DFT results

compound  space group  functional  colour CIELAB (L*)  colour CIELAB (a*)  colour CIELAB (b*)  colour CIELAB (C*)
orthorhombic Sc₄CCl₆  Pbam  r2SCAN  56  1  19  20
monoclinic Au₂Ba₂Ge  C2/m  r2SCAN  75  -4  15  15
Ni3Ga2Al2  R-3m  r2SCAN  72  6  5  8
orthorhombic Pt₂Pd₆V  Fmmm  r2SCAN  89  1  2  2
tetragonal Ag₁₂Ca  I4/mmm  r2SCAN  95  -1  5  5
tetragonal Zn₄Au₂Mg  P4₂/mnm  r2SCAN  85  1  -3  3
tetragonal AuCo₂Ti  P4/mmm  r2SCAN  85  0.00  1  1
orthorhombic In₆Ir₆Sr  Immm  r2SCAN  80  -2  7  7
triclinic C₁₈H₁₂AuS₁₂  P1̄  r2SCAN+rVV10  47  -2  -10  10
Ba3Mg7Ge4  C2/m  r2SCAN  76  0.00  -2  2
Nb2Rh3In2  R-3m  r2SCAN  75  1  -2  2
Ca2PdGe  P21/m  r2SCAN  75  3  12  12
orthorhombic Ru₃Y₂  Cmce  r2SCAN  80  1  -2  2
Zr4RhAg  Cmmm  r2SCAN  82  1  3  3
tetragonal Ta₂S₈I  I422  r2SCAN+rVV10  62  -4  -7  8
tetragonal Ga₆Sc  P4/nbm  r2SCAN  85  1  -2  2
orthorhombic Pt₂Pd₂Ta₃  Cmmm  r2SCAN  81  -1  5  5
tetragonal Pt₃LaB  P4mm  r2SCAN  80  6  4  7
tetragonal NiMn₂  I4₁/amd  r2SCAN  81  1  0.00  1
tetragonal SnIrCa  P4/nmm  r2SCAN  73  0.00  7  7
PdRhTe  Pnma  r2SCAN  80  -1  5  5
tetragonal Ni₂NbZrGe₄  P4mm  r2SCAN  78  3  0.00  3
orthorhombic Sn₃Ga₃Y₂  Pmmm  r2SCAN  88  0.00  1  1
TaNbZn  Cmme  r2SCAN  81  1  6  6